PET-OMat-S (machine-learned potential) predicts that Ir<sub>2</sub>Cu<sub>2</sub>Pd (space group R-3m, #166) has an elastic constant C44 of 73.57 GPa, a Poisson's ratio (Hill average) of 0.304, a longitudinal speed of sound in a polycrystal of 4.773 km/s, a transverse speed of sound in a polycrystal of 2.534 km/s and an elastic Debye temperature of 351.6 K.
PET-OMat-S (machine-learned potential) gives Sc<sub>4</sub>Ag<sub>2</sub>MgAl (space group R-3m, #166) an elastic constant C44 of 20.19 GPa, a Poisson's ratio (Hill average) of 0.333, a longitudinal speed of sound in a polycrystal of 4.802 km/s, a transverse speed of sound in a polycrystal of 2.403 km/s and an elastic Debye temperature of 291.4 K.
PET-MAD-S 1.6 (machine-learned potential) gives CaPdAuZn (space group R3m, #160) an elastic constant C44 of 22.08 GPa, a Poisson's ratio (Hill average) of 0.301, a longitudinal speed of sound in a polycrystal of 3.408 km/s, a transverse speed of sound in a polycrystal of 1.819 km/s and an elastic Debye temperature of 221.3 K.
SevenNet-l3i5 (machine-learned potential) gives Mg5Ga4Al4 (space group I4/m) an elastic constant C44 of 9.37 GPa, a Poisson's ratio (Hill average) of 0.394, a longitudinal speed of sound in a polycrystal of 4.409 km/s, a transverse speed of sound in a polycrystal of 1.845 km/s and an elastic Debye temperature of 231.2 K.
SevenNet-0 (machine-learned potential) predicts that AgZnSbO<sub>4</sub> (space group I-4, #82) has an elastic constant C44 of 17.88 GPa, a Poisson's ratio (Hill average) of 0.356, a longitudinal speed of sound in a polycrystal of 3.479 km/s, a transverse speed of sound in a polycrystal of 1.644 km/s and an elastic Debye temperature of 213.7 K.
MACE-MPA-0 (machine-learned potential) predicts that CsRbPdC<sub>2</sub> (space group P3m1, #156) has an elastic constant C44 of 2.78 GPa and a Poisson's ratio (Hill average) of 0.338.
PET-OMAD-S (machine-learned potential) gives ordered Cd<sub>0.5</sub>Zn<sub>0.5</sub>S (space group P4/mmm, #123) (on the lattice of CdZnSe2) an elastic constant C44 of 34.82 GPa, a Poisson's ratio (Hill average) of 0.272, a longitudinal speed of sound in a polycrystal of 3.977 km/s, a transverse speed of sound in a polycrystal of 2.224 km/s and an elastic Debye temperature of 269.3 K.
WC predicts that LiTaOsGe (space group F-43m, #216) has an elastic constant C44 of 129.8 GPa, a Poisson's ratio (Hill average) of 0.308, a longitudinal speed of sound in a polycrystal of 4.917 km/s, a transverse speed of sound in a polycrystal of 2.591 km/s and an elastic Debye temperature of 355.9 K.
PET-OMat-S+D3(BJ) (machine-learned potential) predicts that In<sub>3</sub>Al<sub>2</sub>As<sub>3</sub>Bi<sub>2</sub> (space group R3m, #160) has an elastic constant C44 of 19.12 GPa, a Poisson's ratio (Hill average) of 0.312, a longitudinal speed of sound in a polycrystal of 3.593 km/s, a transverse speed of sound in a polycrystal of 1.878 km/s and an elastic Debye temperature of 201.7 K.
GGA-PBEsol predicts that Pt<sub>2</sub>CuLi (space group Fm-3m, #225) has an elastic constant C44 of 103.6 GPa, a Drude plasma energy (mean over directions) of 5.937 eV, a resistivity times mean free path, ρλ (mean over directions) of 7.965 10⁻¹⁶ Ω m² and a Poisson's ratio (Hill average) of 0.386.
GGA-PBEsol predicts that Ba<sub>2</sub>ScAuO<sub>6</sub> (space group Fm-3m, #225) has an elastic constant C44 of 82.70 GPa, a Poisson's ratio (Hill average) of 0.258, a longitudinal speed of sound in a polycrystal of 5.957 km/s, a transverse speed of sound in a polycrystal of 3.403 km/s and an elastic Debye temperature of 473.3 K.
PET-OMAD-S (machine-learned potential) predicts that ScAgZn<sub>4</sub> (space group P6<sub>3</sub>mc, #186) has an elastic constant C44 of 26.92 GPa, a Poisson's ratio (Hill average) of 0.354, a longitudinal speed of sound in a polycrystal of 4.227 km/s, a transverse speed of sound in a polycrystal of 2.008 km/s and an elastic Debye temperature of 270.2 K.